Simulation summary

- scandium zinc germanide (Sc3Zn4Ge2) in P-62m, no. 189: r²SCAN R(450 nm) 54 %, R(550 nm) 54 %, R(633 nm) 52 %, R(650 nm) 52 %
- lithium thallium nickel oxide (Li3Tl2NiO6) in C2/m, no. 12: r2SCAN+U shifted to the HSE06 gap refractive index n (λ → ∞) 2.25, ε_∞ 5.06, n at 589 nm 2.42, birefringence in the long-wavelength limit 0.236, Δn at 589 nm 0.241, direct absorption onset at α = 1 μm⁻¹ 2.26 eV
- K3LiPu2O6 in C2/m: r²SCAN m_h at 7° to [100] 15 m₀
- Y4Rh7Bi6 intermetallic in Im-3m, no. 229: r²SCAN unscreened intraband plasma energy 2.71 eV, lowest plasmon energy 14.33 eV, solar absorptance of an opaque sample 46 %, visible light transmission (VLT) through a 10 nm film 27 %, ⟨ε_2^inter⟩ (800–2500 nm) 35
- calcite-type ScBO3 in R-3c: r²SCAN VB1–VB2 splitting 0.00 eV
- Ba10Bi4O3 in I4/mmm: r2SCAN+rVV10 net spin moment 0.00 μB per atom
- bixbyite In2O3 in Ia-3, Ti on In's site next to Zn on In's site: HSE pair binding energy (Fermi energy at mid-gap, isolated defects minus complex) 0.50 eV, pair binding energy (Fermi energy at the conduction band edge, isolated defects minus complex) 0.50 eV, pair binding energy (neutral pair from neutral constituents, isolated defects minus complex) 2.29 eV
- manganese gold protactinium oxide (MnAuPaO6) in P4_2nm, no. 102: r2SCAN+U shifted to the HSE06 gap n(E ⊥ c) at 589 nm 2.22, real part of the refractive index for E ∥ c at 589 nm 2.73
- niobium cobalt platinum germanide (Nb4CoPt3Ge4) in Pm, no. 6: GGA-PBEsol formation energy per atom -0.58 eV/atom
- NiPdGe in P4/nmm, (101) surface, ending in Pd over Ni: r²SCAN outward relaxation of surface Pd atoms relative to the slab center -0.42 Å
- anti-K2NiF4-type Ca4Bi2O: r2SCAN+rVV10 Δa/a (%) per 1% ΔV/V 0.31, relative change in cell parameter c (%) for a relative volume change of 1% 0.37
- Na2Cu5Si4O14 in P-1, no. 2: r2SCAN+U largest atom-resolved magnetic moment 0.72 Bohr magnetons, saturation magnetic polarisation J_s 0.00 T, energy advantage of parallel spin alignment over the best alternative arrangement -7 meV per magnetic atom
- WRh3 intermetallic in P6_3/mmc, no. 194, (10-11)-oriented surface, top layer 2 Rh, then WRh: r²SCAN work function φ 4.44 eV
- MnFe2Co intermetallic in I4/mmm, no. 139: GGA-PBEsol (remark: doubtful) softest optical mode frequency at q = 0 (negative if unstable) 218.2 cm^-1
- LaNiCu11 intermetallic in P-1, no. 2, neutral Ni antisite on the Cu site (Ni(Cu)) (next to 8 Cu and 2 Ni), vs. pure elements, 26 atoms/cell: r²SCAN formation energy -0.02 eV
- Cs2U2O5F2 in C2/m, no. 12: HSE computed band gap 3.21 eV
- Ni3Zn2Al2 in R-3m: r²SCAN absorptive part of the interband relative permittivity at 3 eV 7.0, absorptive part of the interband relative permittivity at 5 eV 7.8
- NH4Ti(C2O4)2·2H2O in P6_422, no. 181: r2SCAN+U+rVV10 ⟨μ_spin(Ti)⟩ including induced moments 1 Bohr magnetons
- Ga2Si2O7 in P2_1/c, no. 14: r²SCAN computed lowest direct bandgap 4.66 eV
- zirconium manganese arsenide (ZrMnAs) in Pnma, no. 62: r²SCAN d_NN(Mn–As) 2.51 Å, d_NN(Zr–As) 2.76 Å
- thallium scandium fluoride (TlScF6) in R-3, no. 148, at 20 gigapascals: GGA-PBEsol softest optical mode frequency at q = 0 (negative if unstable) -43.49 cm^-1
- HfTiO4 in C2/c: r²SCAN computed band gap 3.56 eV [measured: HfTiO4 (orthorhombic, Pbcn): optical gap 3.42 eV (film, annealed, indirect allowed transition, XPS Hf:Ti 0.38:0.62, optical absorption)]
- 1T-LiTiS2, (10-10)-oriented surface, top layer S, then LiTi: r²SCAN outward relaxation of surface S atoms relative to the slab center -0.09 Å
- scandium titanium nitride (ScTi4N4) in P-3m1, no. 164: r²SCAN formation energy per atom -1.85 eV/atom
- Ti6Ir7Ga16 intermetallic in Fm-3m, no. 225: r²SCAN rigidity modulus 58 GPa
- magnesium titanium iridium boride (Mg2TiIr5B2) in P4/mbm, no. 127: r2SCAN + spin-orbit coupling (remark: The undoped crystal's own electrons and holes change the coefficient by 10 μV/K or more up to 10²¹ per cm³ at 300 K, up to 10²¹ at 600 K and up to 10²¹ at 900 K, and the second set's often at heavier doping and lower temperature too. Those values hang on the overlap, and on giving electrons and holes the same relaxation time. r2SCAN can close a real gap) undoped thermopower S at room temperature with relaxation time inversely proportional to the DOS -5 μV/K, undoped thermopower S at 600 K with relaxation time inversely proportional to the DOS -11 μV/K, undoped thermopower S at 900 K with relaxation time inversely proportional to the DOS -16 μV/K
- Cs2CoS2F in P-3m1, no. 164, under uniaxial strain of +1.5% in the [0001] direction: r2SCAN+rVV10 total energy per atom referenced to zero strain 1.434 meV per atom, applied uniaxial stress (σ > 0 for tension) 1.430 GPa
- magnesium tantalum oxide (MgTa2O6) in P4_2/mnm, no. 136, temperature: 300: Boltzmann equation in PET-OMAD, on a structure that the potential relaxed and DFT didn't average lattice thermal conductivity at room temperature from the Boltzmann transport equation with a machine-learned potential 7.60 W/(m K), isotropic average of κ_l at room temperature in the absence of isotopic disorder (MLFF-based Boltzmann transport calculation) 7.62 W/(m K), phonon ⟨Γ/ω⟩ at room temperature (MLIP, BTE) 2.54 %, relative coherence contribution to the lattice thermal conductivity at room temperature (BTE, machine-learned potential) 6.29 %, proportion of heat-carrying phonon scattering due to 4-phonon interactions at room temperature (Peierls-Boltzmann equation, machine-learning force field) 8.6 %, κ-weighted median phonon MFP (MLIP, BTE, 300 K) 28.9 nm
- Mg3Cd3Se4Te2 in P3m1, no. 156, substitutional Bi on the Te site (Bi(Te)) (next to 4 Cd), 1 out of 8: optB86b-vdW (remark: doubtful: the moment doesn't fit the electron count, so bands are partly filled on this k-mesh) net magnetic moment of the simulation cell (spin only) 0.556 Bohr magnetons, highest spin magnetic moment among all atomic sites 0.204 Bohr magnetons
- GdBiI6 in C2: r2SCAN+rVV10 m_h* (DOS) 3.1 m₀, hole effective density of states (Nv) at room temperature 1.4e+20 per cm³, separation of the two highest valence bands in the VBM spin channel 0.02 eV, energy distance to the opposite-spin VBM 0.04 eV
- tungsten vanadium nitride (W5VN6) in P3m1, no. 156: rev-vdW-DF2 density of states within about 0.4 eV of the Fermi energy 0.699 states/eV per atom
- zinc scandium aluminum oxide (ZnScAlO4) in Imma, no. 74, T/K = 300: r²SCAN 50% quantile of the κ_L-weighted phonon frequency distribution for a 100 nm grain size 109 cm^-1, 90% quantile of the κ_L-weighted phonon frequency distribution for a 100 nm grain size 273 cm^-1